Calculated properties

AsCl₆K₂Tl [R3] by SevenNet-l3i5 (machine-learned potential) → cell volume (hexagonal axes) 991.3 Å³, number of formula units Z 3, volume per atom 33.04 Å³
WMoRu2 [P4/mmm] by PET-OMat-S (machine-learned potential) → volume of the unit cell 59.69 Å³, number of formula units Z 1, volume per atom 14.92 Å³
Pb2BiVO6 [P4/mmm] by MACE-MPA-0 (machine-learned potential) (remark: not the ground state) → unit cell volume 147.7 Å³, number of atoms in the cell 10, volume per atom 14.77 Å³
CsGeFI2 [P4/mmm] by rev-vdW-DF2 → unit cell volume 172.2 Å³, number of atoms in the cell 5, volume per atom 34.44 Å³
2H-CuInO₂ [P6₃/mmc] by PET-OMAD-S (machine-learned potential) → conventional cell volume (Z = 2) 109.2 Å³
Ag₂As₂K₃Li [C2/m] by HSE → cell volume V 451.7 Å³, number of formula units Z 2
CNb₂Sn MAX phase by revPBE+D3 → unit cell volume 122.1 Å³, number of formula units Z 2, volume per atom 15.26 Å³
Tl3NbS4 [I-43m] by HSE06+D3 → conventional cell volume 432.0 Å³, number of formula units Z 2, volume per atom 27.00 Å³
α-O₈W₂Zr by r2SCAN+D4 → volume of the conventional unit cell (Z = 4) 776.6 Å³
CsDyO₈W₂ [Pccm] by r2SCAN+rVV10 → unit-cell volume (24 atoms) 379.2 Å³
rock salt BrNa by r2SCANh → cell volume V 210.6 Å³, number of formula units Z 4, volume per atom 26.33 Å³
Ir2NbVO8 [Pmmm] by PET-OMat-S (machine-learned potential) → unit cell volume 134.5 Å³, number of atoms in the cell 12
AsF₆Na [R3̄] by WC → volume of the conventional unit cell (hexagonal axes) 313.4 Å³, number of formula units Z 3, volume per atom 13.06 Å³
MgZn2O3 [Cmc21] by GGA-PBE → unit cell volume 294.6 Å³, number of formula units Z 4, volume per atom 12.28 Å³
B1 IK by GGA-PBEsol → unit cell volume (Z = 4) 343.7 Å³, volume per atom 42.96 Å³
ordered In₀.₅Ga₀.₅N [Pna2₁] by PET-OMAD-S (machine-learned potential) → unit cell volume 212.8 Å³, number of atoms in the cell 16, volume per atom 13.30 Å³
YCu4In [F-43m] by RPBE → cell volume 391.3 Å³, number of formula units Z 4, volume per atom 16.31 Å³
Al₃GeSr₂ [R3̄m] by r²SCAN → volume of the conventional unit cell (hexagonal axes, Z = 3) 412.0 Å³
Pb₄SSe₂SnTe₂ [Amm2] by GGA-PBEsol → cell volume V (40 atoms) 1186 Å³
Cs₂Ge₃Te₈Zn [P2₁2₁2₁] by RPBE (remark: it relaxed far from the starting structure) → volume of the conventional unit cell 2719 Å³, number of formula units Z 4
KScS2 [R-3m] by r²SCAN → volume of the conventional unit cell (hexagonal axes) 276.7 Å³, number of formula units Z 3, volume per atom 23.06 Å³
Al₃B₂N₆Y [Cm] by PET-MAD-S 1.6 (machine-learned potential) → unit cell volume (Z = 2) 255.4 Å³, volume per atom 10.64 Å³
Gd6GeTe3Se2 [C2/m] by r²SCAN (remark: not the ground state) → unit-cell volume (Z = 2) 667.0 Å³, volume per atom 27.79 Å³
NbIr [Pnma] by PET-OMat-S (machine-learned potential) → unit cell volume 262.7 Å³, number of atoms in the cell 16, volume per atom 16.42 Å³
In₃NiSn [Cm] by GGA-PBE → unit cell volume (10 atoms) 236.5 Å³, volume per atom 23.65 Å³
CuHfRu₂ [P4/mmm] by GGA-PBEsol → unit cell volume (Z = 1) 57.27 Å³, volume per atom 14.32 Å³
CaNbO₄ [P1̄] by HSEsol → volume of the unit cell (12 atoms) 165.0 Å³
RaGd2O4 [Pnma] by r²SCAN → unit cell volume (Z = 4) 467.0 Å³
Ga5Al3S8 [P3m1] by PBE+D3(BJ) → unit cell volume 341.8 Å³, number of formula units Z 1, volume per atom 21.36 Å³
La2ZnVO6 [P4/mmm] by PET-OMat-S (machine-learned potential) → unit cell volume (Z = 1) 123.3 Å³
In₂O₉Ti₃V [C2/m] by PBE+U → unit-cell volume 858.0 Å³, number of atoms in the cell 60, volume per atom 14.30 Å³
Cu₂Sc [I4/mmm] by HSE → unit cell volume 91.50 Å³, number of atoms in the cell 6